First-principles data

As1 Ga1 by vdW-DF3-opt2 → longitudinal wave velocity v$_l$ 4.80 km s⁻¹, shear-wave speed 2.83 km s⁻¹, Debye temperature T$_D$ 324 K [lab value: longitudinal speed of sound 5.24 km/s, transverse speed of sound 3.35 km/s (single crystal, 300 K, piezoelectrically active shear mode), Debye temperature 360 K (effective value at 300 K)]
amorphous B52Si22Al16Zn10 oxide by r2SCAN+rVV10 (remark: a learned potential made the glass) → longitudinal wave velocity 4.90 km s⁻¹, shear wave speed 2.92 km s⁻¹
1T-NiTe2 (P-3m1) by OFR2 → longitudinal wave velocity v$_l$ 3.46 km s⁻¹, shear-wave speed 1.88 km s⁻¹, Debye temperature T$_D$ 212 K